{"formula": "SrSn2O3", "sg": "P21/c", "case": "temperature: 300", "xc": "r2SCAN+rVV10", "κ_ph ∥ c (300 K, BTE, r2SCAN) [W/(m·K)]": 3.54}
{"formula": "hexagonal scandium monoselenide", "sg": "P6₃/mmc, No. 194", "xc": "DFT (r2SCAN)", "R at λ = 450 nm [%]": 10, "R at λ = 550 nm [%]": 35, "R at λ = 633 nm [%]": 50, "R at λ = 650 nm [%]": 51}
{"formula": "Al/H-terminated diamond(110) contact", "xc": "r2SCAN with HSE06 band edges", "remark": "this method failed its lab check", "electron barrier height [eV]": 4.91, "hole barrier height [eV]": 0.38}
{"formula": "Fe2NiGa4", "sg": "I4/mmm", "case": "(112) surface", "xc": "DFT (r2SCAN)", "electron work function [eV]": 4.6}